Computed values

Compound, Space group, Method, Remark, Result, experiment
HfAgTlSeS₂, P2₁/m, r2SCAN, -, hull distance 14 meV per atom; E_coh per atom 4.34 eV atom⁻¹; density 7.28 g/cc; SOC-corrected formation energy -1.016 eV atom⁻¹, -
Gd₅O₁₀Te₂I₃, C2/m, r2SCAN, -, hull distance 0.0 meV per atom; E_coh per atom 5.50 eV atom⁻¹; density 6.82 g/cc; SOC-corrected formation energy -2.652 eV atom⁻¹, -
C12H16Cl4N2O6Pt, P-1, r²SCAN+rVV10, -, hull distance 157 meV per atom; E_coh per atom 4.62 eV atom⁻¹; density 2.33 g/cc; SOC-corrected formation energy -0.519 eV atom⁻¹, -
potassium tetrafluoroaluminate, P4/mbm, r2SCAN, -, hull distance 0.0 meV per atom; E_coh per atom 4.97 eV atom⁻¹; density 3.03 g/cc, -
C4H8Cl3GaO, P21/m, r²SCAN+rVV10, -, hull distance 76 meV per atom; E_coh per atom 4.05 eV atom⁻¹; density 1.96 g/cc, -
PdK₄P₂S₈, P1̄, r²SCAN+rVV10, -, hull distance 0.0 meV per atom; E_coh per atom 3.65 eV atom⁻¹; density 2.54 g/cc, -
Ni5(SeO3)4Br2, P-1, r²SCAN+U, -, hull distance 0.0 meV per atom; density 4.72 g/cc, -
PuBaCsCl₆, P3̄1c, r²SCAN+rVV10, -, hull distance 92 meV per atom; E_coh per atom 4.19 eV atom⁻¹; density 3.50 g/cc; SOC-corrected formation energy -2.561 eV atom⁻¹, -
Cs₂TeS₂, Cmc2₁, r²SCAN+rVV10, -, hull distance 0.0 meV per atom; E_coh per atom 3.09 eV atom⁻¹; density 4.27 g/cc; SOC-corrected formation energy -1.041 eV atom⁻¹, -
SnNa₂TeO₆, P3̄1c, r2SCAN, -, hull distance 33 meV per atom; E_coh per atom 4.12 eV atom⁻¹; density 4.88 g/cc; SOC-corrected formation energy -1.640 eV atom⁻¹, -
Zn2(OH)3Cl, Pnma, r2SCAN, -, hull distance 0.0 meV per atom; E_coh per atom 3.52 eV atom⁻¹; density 3.66 g/cc, -
WDyBa₂O₆, C2/m, r²SCAN+U, 4f levels left out, hull distance 0.0 meV per atom; density 7.97 g/cc; total magnetic moment without the 4f contribution 0.00 μB per formula unit, -
Sc₃YC₂S₂, P3m1, r2SCAN, -, hull distance 40 meV per atom; E_coh per atom 6.18 eV atom⁻¹; density 3.97 g/cc, -
Ga₃ZnON₃, P1, r2SCAN, -, hull distance 32 meV per atom; E_coh per atom 4.27 eV atom⁻¹; density 6.00 g/cc, -
HgCs₂Po, Fm3̄m, r²SCAN+rVV10, -, hull distance 4 meV per atom; E_coh per atom 2.04 eV atom⁻¹; density 6.19 g/cc; SOC-corrected formation energy -0.798 eV atom⁻¹, -
FeAl2S4, Fd-3m, r2SCAN, -, hull distance 0.0 meV per atom; E_coh per atom 4.43 eV atom⁻¹; density 3.14 g/cc, -
ZnVF6, P-1, r²SCAN+U, -, hull distance 0.0 meV per atom; density 3.88 g/cc, -
Be₂MgP₂, P3̄m1, r2SCAN, -, hull distance 0.0 meV per atom; E_coh per atom 3.79 eV atom⁻¹; density 2.43 g/cc, -
SnBiAgS₄, Imma, r²SCAN+rVV10, -, hull distance 26 meV per atom; E_coh per atom 3.46 eV atom⁻¹; density 5.52 g/cc; SOC-corrected formation energy -0.341 eV atom⁻¹, -
NpScK₂Se₄, P2/m, r²SCAN+rVV10, -, hull distance 21 meV per atom; E_coh per atom 4.55 eV atom⁻¹; density 5.01 g/cc, -
V₂Cu₂CaO₈, P2₁/c, r²SCAN+U, -, hull distance 17 meV per atom; density 3.89 g/cc, -
Ra2PaAmO6, Fm-3m, r2SCAN, -, hull distance 0.0 meV per atom; E_coh per atom 6.23 eV atom⁻¹; density 9.33 g/cc; SOC-corrected formation energy -3.397 eV atom⁻¹, -
V₂AtCl₅, Pm, r²SCAN+U+rVV10, -, hull distance 109 meV per atom; density 3.75 g/cc; SOC-corrected formation energy -1.235 eV atom⁻¹, -
LaHSe, P6₃/mmc, r2SCAN, -, hull distance 0.0 meV per atom; E_coh per atom 4.69 eV atom⁻¹; density 6.11 g/cc, -
C₄H₆O₇Sr, P2₁, r²SCAN+rVV10, -, hull distance 120 meV per atom; E_coh per atom 4.93 eV atom⁻¹; density 2.39 g/cc, -
CoZnP₂O₇, P2₁/c, r²SCAN+U, -, hull distance 0.0 meV per atom; density 4.09 g/cc, -
barium tantalum oxynitride, P4/mmm, r2SCAN, -, hull distance 76 meV per atom; E_coh per atom 6.68 eV atom⁻¹; density 8.76 g/cc; SOC-corrected formation energy -2.581 eV atom⁻¹, -
CoSr₂F₆, P2₁/c, r²SCAN+U, -, hull distance 54 meV per atom; density 4.37 g/cc, -
KFeC₆O₃N₃, R3̄, r²SCAN+rVV10, -, hull distance 385 meV per atom; E_coh per atom 5.71 eV atom⁻¹; density 1.78 g/cc, -
InSbCl6, P3, r²SCAN+rVV10, -, hull distance 51 meV per atom; E_coh per atom 2.89 eV atom⁻¹; density 3.32 g/cc; SOC-corrected formation energy -1.223 eV atom⁻¹, -
SrBr₂·2H₂O, C2/c, r2SCAN, -, hull distance 0.0 meV per atom; E_coh per atom 3.70 eV atom⁻¹; density 3.48 g/cc, -
strontium bismuth tantalate, Cmc2₁, r²SCAN+rVV10, -, hull distance 120 meV per atom; E_coh per atom 6.06 eV atom⁻¹; density 7.35 g/cc; SOC-corrected formation energy -2.482 eV atom⁻¹, "density = 8.785 g/cm³ (orthorhombic layered perovskite, theoretical density from lattice constants)"